{"formula": "CaMg4S5", "sg": "C2/m", "case": "T = 600 K", "xc": "DFT (r2SCAN)", "heat-carrier mean free path (median) [nm]": 6.8, "median heat-carrier speed [km/s]": 3.6, "median τ of heat-carrying phonons [ps]": 1.8}